- SnCd6S3Se4 [R3m]: DFT-PBEsol volume of the unit cell (hexagonal axes) 912.8 Å³, number of formula units Z 3
- cuprite Cu2O: RPBE unit cell volume 84.28 Å³, number of formula units Z 2, volume per atom 14.05 Å³
- Ti3MoRu2 [P4/mmm]: DFT-r2SCAN cell volume (6 atoms) 89.05 Å³
- Li32Hf16AsN31 [P3m1]: DFT-r2SCAN unit-cell volume 811.2 Å³, number of atoms in the cell 80
- SrLaNb2O6 [I-42m]: r2SCAN+rVV10 volume of the unit cell (Z = 2) 261.0 Å³, volume per atom 13.05 Å³
- PbCdSeTe [R3m]: rVV10 cell volume (hexagonal axes, 12 atoms) 438.6 Å³, volume per atom 36.55 Å³
- Hf2ZrS4Te2 [C2/m]: vdW-DF-C09 conventional cell volume (18 atoms) 449.3 Å³
- TlBa2TaO6 [Fm-3m]: DFT-r2SCAN unit cell volume (40 atoms) 600.0 Å³, volume per atom 15.00 Å³
- rutile TiO2: WC unit cell volume 62.35 Å³, number of atoms in the cell 6
- fluorite-type AuGa2: AM05 volume of the conventional unit cell 224.5 Å³, number of atoms in the cell 12
- Zr3S2Se3Te [Cm]: rev-vdW-DF2 cell volume (18 atoms) 456.4 Å³
- SnGeSi4N8 [Pm]: PET-OMAD-S (machine-learned potential) cell volume 163.0 Å³, number of formula units Z 1, volume per atom 11.64 Å³
- Al5P3As2 [R3m]: DFT-PBE cell volume (hexagonal axes) 656.9 Å³, number of formula units Z 3
- FeRhGe [P-62m]: DFT-r2SCAN cell volume V (9 atoms) 127.2 Å³
- Pr5Sn3 [I4/mcm]: DFT-r2SCAN cell volume V 1021 Å³, number of atoms in the cell 32
- InGa4P2As3 [Imm2]: PET-OMat-S (machine-learned potential) volume of the conventional unit cell 473.6 Å³, number of formula units Z 2, volume per atom 23.68 Å³